Simulation summary

KDy2Cl7 [P2_1/c] | r2SCAN+rVV10 | field gradient Vzz (K): 0.85 ×10²¹ V/m² | field gradient's asymmetry (K): 0.63 | quadrupole coupling size (K): 1.24 MHz | highest NQR line (K): 0.657 MHz
HgAlSe [P-6m2] | DFT (PBEsol) | formation energy: -0.36 eV per atom